Q: What does r²SCAN+rVV10 give for CsRbUSe3 (space group C2/c)?
A: The hull distance is 82 meV/atom, the cohesion energy is 4.10 eV per atom, the D_calc is 4.96 g/cc and the ΔHf (incl. SOC) is -1.485 eV per atom.

Q: What does r²SCAN give for IrZnGe (space group P4/nmm)?
A: The bulk modulus B0 is 152 GPa.

Task: estimate the r²SCAN+rVV10 with HSE06 band edges result for substitutional Li on the Zn site in ordered Mg0.5Zn0.5Se (space group P-4m2) (at the defect's most favorable μ limit) (remark: further charges may be stable).
Answer: defect formation energy of the +1 charge state for EF at the valence band edge 1.14 eV, defect formation energy of the 0 charge state for EF at the valence band edge 1.06 eV and defect formation energy of the -1 charge state for EF at the valence band edge 1.59 eV

Task: estimate the r²SCAN result for ScPtAl2 (space group Cmcm).
Answer: bulk modulus B0 124 GPa

Q: What does MS0 give for SrThCl6 (space group R-3) (remark: doubtful)?
A: The hole effective mass mh* harmonically averaged over directions is 4.228 mₑ.

Task: estimate the r²SCAN+U+rVV10 result for Na6TiI8 (space group R-3m).
Answer: saturation magnetic polarisation Js 0.046 T

Q: What does r²SCAN give for Pd6ZnAs (space group P4/mmm)?
A: The size of the As NMR quadrupolar coupling CQ is 8.27 MHz and the highest NQR transition frequency for As is 4.14 MHz.

Task: estimate the GGA-PBEsol result for Y3NS (space group C2/m).
Answer: shear modulus 58 GPa and Young's modulus of elasticity 142 GPa

Task: estimate the r²SCAN result for Y4AlO6(AsO4) (space group Cc).
Answer: bulk modulus B0 83 GPa

Task: estimate the r²SCAN+U result for CaMnO3 (space group Cmcm).
Answer: average electron effective mass 1.60 mₑ

Task: estimate the r²SCAN result for MgGa2 (space group Pbam).
Answer: 300 K resistivity of 8-nm-wide square nanowires from r2SCAN, corrected for spin-orbit interaction where applicable 24.9 micro-ohm cm, electron Drude lifetime τD at T = 300 K from r2SCAN, with spin–orbit correction if any 8.5 fs, electrical resistivity due to phonon scattering at 77 K in the Ziman approximation, using r2SCAN with any correction for spin-orbit interaction 4.63 micro-ohm cm, plasma frequency ωp (r²SCAN, with any spin-orbit correction) 4.79 eV, phonon-limited TCR at 300 K (r2SCAN, including any SOC correction) 0.353 % per K and ratio of the largest to the smallest principal resistivity 3.70

Q: What does GGA-PBEsol give for Pd2Co3Pt2Ni (space group I-4m2) (+1.5% biaxial strain in the (100) plane) (remark: doubtful: the cells may differ in a second way, such as a distortion that only some of them made, so their differences needn't come from the stated change)?
A: The N(E) within ~0.2 eV of EF is 1.179 states/eV per atom.

Task: estimate the HSE result for Zr2CuAsP (space group P3m1) (at 7.5 GPa).
Answer: volume per atom 16.3 Å3/atom

Task: estimate the r²SCAN result for RhPdPtSn (space group F-43m).
Answer: absorption cross section per particle volume (C_abs/V) for a small sphere immersed in water, 400 to 700 nm 19 μm²/μm³ and absorption cross section per particle volume (C_abs/V) for a small sphere immersed in water, 700 to 1350 nm 5.6 μm²/μm³

Task: estimate the HSE result for Ga3Al2N4P (space group R3m) ((10-10) in-plane biaxial strain of +1%).
Answer: volume per atom 12.7 Å3/atom

Q: What does r²SCAN+U+rVV10 give for Sr2CoO2Br2 (space group I4/mmm)?
A: The magnetic moment is 0.00 μB/atom.

Task: estimate the GGA-PBEsol result for Cu2Ga4Bi (space group I4/mmm).
Answer: volume per atom 17.5 Å3/atom

Task: estimate the r²SCAN result for K2SrZn2H8 (space group R-3m).
Answer: principal component of the electric field gradient at the potassium site -0.36 ×10²¹ V/m², (Vxx − Vyy)/Vzz at the K site 0.00, size of the K NMR quadrupolar coupling CQ 0.521 MHz, highest NQR transition frequency for K 0.261 MHz, principal component of the electric field gradient at the strontium site -5.10 ×10²¹ V/m² and (Vxx − Vyy)/Vzz at the Sr site 0.00

Task: estimate the r²SCAN result for Ni3Pt3Sn2 (space group Pmmm).
Answer: volume per atom 14.6 Å3/atom

Task: estimate the r²SCAN result for TlCaBiF6 (space group P-31c).
Answer: first-neighbor distance r(Ca–F) 2.27 angstrom, first-neighbor distance r(Bi–F) 2.28 angstrom and first-neighbor distance r(Tl–F) 2.81 angstrom

Q: What does HSE give for substitutional In on the Cd site in MgCdSn2As4 (space group I-4) (remark: further charges may be stable)?
A: The (+/0) defect level above the top of the valence band is 0.84 eV and the (+/0) defect level below the bottom of the conduction band is 0.00 eV.

Q: What does r²SCAN give for K2Be3SiAs4 (space group C222)?
A: The pressure derivative of the band gap is 35.1 meV/GPa, the calculated volume deformation potential of the band gap aV is -1.37 eV, the calculated rate of change of the minimum vertical gap with the natural logarithm of volume is -1.37 eV and the bulk modulus is 39.2 GPa.

Task: estimate the r²SCAN+rVV10 result for Re(0001) in contact with LaGaO3(010) (orthorhombic perovskite type) (remark: the interface didn't stay intact).
Answer: interface spacing 1.44 angstrom

Q: What does r²SCAN+rVV10 give for TlGdTe2 (space group R-3m)?
A: The pressure derivative of the band gap is -130 meV/GPa, the calculated volume deformation potential of the band gap aV is 4.59 eV, the calculated rate of change of the minimum vertical gap with the natural logarithm of volume is 4.96 eV, the d ln M/d ln V is 0.00 and the bulk modulus is 35.3 GPa.

Task: estimate the r²SCAN result for Y2ScAg2 (space group P4/mbm).
Answer: Ag–Ag nearest-neighbor distance 2.95 angstrom, first-neighbor distance r(Y–Ag) 3.00 angstrom and first-neighbor distance r(Sc–Ag) 3.19 angstrom

Q: What does r²SCAN+rVV10 with HSE06 band edges give for the P vacancy in BaCaMgAsP (space group Cmc2_1) (remark: further charges may be stable)?
A: The emission linewidth at 300 K for electron capture by the +2 charge state is 0.32 eV.

Q: What does PBEsol+DMFT give for Mn3B4 (space group Immm) (-1.6% biaxial strain in the (100) plane)?
A: The max. long-lived d moment (PM state) is 1.135 μB, the maximum short-time (τ = 0) d-shell moment is 2.155 μB and the m*/m_band is 2.849.

Task: estimate the r²SCAN result for SnTaO3 (space group C2).
Answer: ΔEf -2.36 eV per atom

Task: estimate the r²SCAN result for Nb12AuAl3 (space group Pmmm).
Answer: plasma frequency 2.91 eV, square root of the mean-square Fermi velocity 2.00 ×10⁵ m/s, resistivity–mean free path product (ρλ) 13.0 ×10⁻¹⁶ Ω m², min. plasma freq. 2.64 eV, plasma frequency along the direction where it is highest 3.10 eV and resistivity × MFP along the best axis 11.9 ×10⁻¹⁶ Ω m²

Task: estimate the r²SCAN+rVV10 result for a-SiC2.346N0.5 (2.732 g/cc) (remark: a learned potential made the glass; this method failed its lab check; its conductivities tend to be low).
Answer: vibrational thermal conductivity at 100 K in the Allen–Feldman model 0.458 W/m-K, vibrational thermal conductivity at 150 K in the Allen–Feldman model 0.768 W/m-K, vibrational thermal conductivity at 200 K in the Allen–Feldman model 1.02 W/m-K, vibrational thermal conductivity at 250 K in the Allen–Feldman model 1.21 W/m-K, vibrational thermal conductivity at 400 K in the Allen–Feldman model 1.55 W/m-K and vibrational thermal conductivity at 500 K in the Allen–Feldman model 1.67 W/m-K

Q: What does r²SCAN give for stannite CuZn2GaSe4 (600 K)?
A: The 100 × F_cubic/F_harmonic at classical thermal displacements is 29, the percentage of the inverse lifetime of heat-carrying phonons due to four-phonon collisions is 23 and the coherence contribution to lattice thermal conductivity in percent is 5.

Q: What does r²SCAN give for LaY6Sc2 (space group P-62m)?
A: The magnetic moment is 0.51 μB/atom.